Computed values

6H-Ba3InRu2O9 by DFT (r2SCAN) => gap slope with pressure 14.9 meV/GPa, theoretical gap slope with log volume -1.99 eV, theoretical least direct gap slope with log volume -2.20 eV, log moment slope with log volume 0.11, hydrostatic bulk modulus 134 GPa
Fe3Ni4 (Immm, #71) by DFT (r2SCAN) => percent change of axes for 1 percent of volume (a) 0.35, percent change of axes for 1 percent of volume (b) 0.25, percent change of axes for 1 percent of volume (c) 0.41
Hg4ZnS4Se (R3m, #160) by Stillinger-Weber (force field) => shear modulus (Hill average) 25.95 GPa, Young's modulus (Hill average) 69.26 GPa, elastic constant C11 108.0 GPa, elastic constant C12 52.63 GPa, elastic constant C13 48.93 GPa, elastic constant C33 111.5 GPa
Tl2HgNp3O12 (C2/m) by DFT (r2SCAN) => mean Bader charge (Tl) 0.86 e, mean Bader charge (Hg) 1.10 e, mean Bader charge (Np) 2.93 e, mean Bader charge (O) -0.97 e
SrHgSiS4 (Ama2, #40) by r2SCAN+rVV10 => distance to the next valence band 0.07 eV
diamond-cubic Ge (Fd-3m), electrons by HSE06 with spin–orbit coupling => Seebeck coefficient at 600 K (doping 1e+18 per cm³) -513 μV/K, Seebeck coefficient at 600 K (doping 1e+19 per cm³) -318 μV/K, Seebeck coefficient at 600 K (doping 1e+20 per cm³) -143 μV/K, Seebeck coefficient at 600 K (doping 1e+21 per cm³) -64 μV/K
Hf4O (Cmce, #64) by RPBE (remark: −3.46 eV on another face) => adsorption energy of N by RPBE -2.88 eV
Mn2Ni5As3 (Cmc2_1, #36) by DFT (r2SCAN) => resistivity times mean free path along worst axis 42.0 ×10⁻¹⁶ Ω m², spin polarisation of current 46 %
V5Cr4Ni (P4/mmm, #123) by DFT (r2SCAN) => Curie temperature 1140 K, mean field temperature 1720 K, Curie Weiss temperature -2370 K, magnon bandwidth 674 meV
CaNiCoF6 (P42nm), (001) surface, ending in 2 F over Ni, from the bulk band edges by r2SCAN+U => surface electron affinity 2.65 eV
Ba5CuC2O2 (Immm, #71) by DFT (r2SCAN) => density 4.25 g/cm³, energy above competing phases 101 meV/atom, cohesive energy 4.56 eV/atom, states at Fermi level 0.47 per eV per atom
FeNiAu (Imm2, #44) by DFT (r2SCAN) => states at Fermi level with spin-orbit coupling 0.52 per eV per atom
Cu2MgTiO4 (P2/m, #10) by r2SCAN+U => electronic permittivity 5.86, lowest optical vibration at Γ 53 cm⁻¹, highest vibration at Γ, with the longitudinal shift 771 cm⁻¹, lowest polar vibration 53 cm⁻¹, static birefringence 3.05
MoP2 (Cmc2_1, #36), (100)-plane biaxial strain: -2% by DFT (r2SCAN) => volume 14.4 Å³/atom
CaRuO4 (I4_1/a, #88), (001)-plane biaxial strain: -1% by DFT (PBEsol) => lowest optical phonon at the zone centre (negative if imaginary) 14.32 cm⁻¹
Cr3Ti4(PO4)6 (P-1, #2) by r2SCAN+U => bulk modulus 124 GPa
Sr2Ir4AlSi3 (P-4m2) by DFT (r2SCAN) => field gradient Vzz (Sr) 2.24 ×10²¹ V/m², field gradient's asymmetry (Sr) 0.17, quadrupole coupling size (Sr) 16.6 MHz, highest NQR line (Sr) 2.75 MHz, field gradient Vzz (Al) -0.53 ×10²¹ V/m², field gradient's asymmetry (Al) 0.00
CsCa(N3)3·H2O (P-1, #2), N vacancy defect, Wyckoff position 2i (0.04, 0.82, 0.45) by r2SCAN with HSE06 band edges => unpaired electrons (charge +1) 0.00, unpaired electrons (charge 0) 1, unpaired electrons (charge -1) 2, unpaired electrons (charge -2) 1
Ca3Cu3Ga (C2/m, #12) by DFT (r2SCAN) => nearest neighbours (Cu–Cu) 2.42 Å, nearest neighbours (Cu–Ga) 2.49 Å, nearest neighbours (Ca–Cu) 2.99 Å
Gd2CoSi2 (C2/m) by DFT (r2SCAN) => states at the Fermi level per eV per atom of its element (Gd 5d) 0.55, states at the Fermi level per eV per atom of its element (Gd 4f) 0.023, states at the Fermi level per eV per atom of its element (Co 3d) 1.05, states at the Fermi level per eV per atom of its element (Si 3p) 0.27
AuCu2VSe4 (P-42m) by PBEsol+U => lowest optical phonon at the zone centre (negative if imaginary) 43.44 cm⁻¹
BaMg2Se3 (Immm, #71) by r2SCAN+rVV10 => net moment 0.00 μB/atom
Ca2BiF (P21/c), electrons by r2SCAN with spin–orbit coupling (remark: The undoped crystal's own electrons and holes change the coefficient by 10 μV/K or more up to 10¹⁸ per cm³ at 900 K, and the second set's often at heavier doping and lower temperature too. Those values hang on the gap, and on giving electrons and holes the same relaxation time. r2SCAN usually makes a gap too narrow) => highest power factor over relaxation time (with a coefficient of at least 100 microvolt per K, 300 K) 6.6 ×10¹⁰ W/(m K² s)
Ti2SSe2Te (P3m1, #156) by HSE06+D3(BJ) => bulk modulus 46 GPa
Cs2AgIrCl6 (Fm-3m, #225) by r2SCAN+rVV10 => energy above hull 0.0 meV/atom, cohesive energy 3.46 eV/atom, density 4.99 g/cm³, formation energy with spin-orbit coupling -1.443 eV/atom
EuBr2 (P-3m1, #164) by r2SCAN+rVV10 => net moment 2.33 μB/atom
Ru2GaB (Cmcm, #63) by DFT (r2SCAN) => volume 11.8 Å³/atom
CsZn2BO3Cl2 (R32, #155), (0001)-plane biaxial strain: -1.5% by hybrid DFT (HSE06) => lowest optical phonon at the zone centre (negative if imaginary) 35.06 cm⁻¹
Mg3Nb2O8 (R-3m, #166), in the Mg3V2O8 lattice by DFT (r2SCAN) => lowest optical phonon at the zone centre (negative if imaginary) 138.0 cm⁻¹, mean electronic relative permittivity 3.467, long-wavelength refractive index (mean over directions) 1.862, birefringence (extraordinary less ordinary index) 0.026
Bi2CuS4 (Pnma, #62) by r2SCAN+rVV10 => states at the Fermi level per eV per atom of its element (Bi 6s) 0.16, states at the Fermi level per eV per atom of its element (Bi 6p) 0.067, states at the Fermi level per eV per atom of its element (Cu 3d) 0.86, states at the Fermi level per eV per atom of its element (S 3p) 0.72
TiPd2Cu (I4/mmm, #139) by DFT (r2SCAN) => theoretical band gap 0.00 eV
Cd4Te3Se (R3m), Se on Cd's site, site 3a at 0 0 0.74 by hybrid DFT (HSE06) (remark: further charges may be stable) => transition level above valence band (+1/0) 0.13 eV, transition level below conduction band (+1/0) 1.06 eV